Calculated properties

- alpha-NdB₃O₆: DFT (r2SCAN) square root of the per-axis mean-square displacement (MSD) of Nd at 298 K 0.065 Å, square root of the per-axis mean-square displacement (MSD) of B at 298 K 0.070 Å, square root of the per-axis mean-square displacement (MSD) of O at 298 K 0.086 Å
- rhombohedral CaMn(BO₃)₂ (space group R-3): r2SCAN+U square root of the per-axis mean-square displacement (MSD) of Ca at 298 K 0.080 Å, square root of the per-axis mean-square displacement (MSD) of Mn at 298 K 0.057 Å, square root of the per-axis mean-square displacement (MSD) of B at 298 K 0.068 Å, square root of the per-axis mean-square displacement (MSD) of O at 298 K 0.077 Å
- tetragonal Ag₂HgSiS₄ (space group I-42m): DFT (r2SCAN) square root of the per-axis mean-square displacement (MSD) of Ag at 298 K 0.201 Å, square root of the per-axis mean-square displacement (MSD) of Hg at 298 K 0.177 Å, square root of the per-axis mean-square displacement (MSD) of Si at 298 K 0.101 Å, square root of the per-axis mean-square displacement (MSD) of S at 298 K 0.132 Å
- monoclinic BaBiGaO₄ (space group P2₁/m): DFT (r2SCAN) square root of the per-axis mean-square displacement (MSD) of Ba at 298 K 0.115 Å, square root of the per-axis mean-square displacement (MSD) of Bi at 298 K 0.115 Å, square root of the per-axis mean-square displacement (MSD) of Ga at 298 K 0.106 Å, square root of the per-axis mean-square displacement (MSD) of O at 298 K 0.145 Å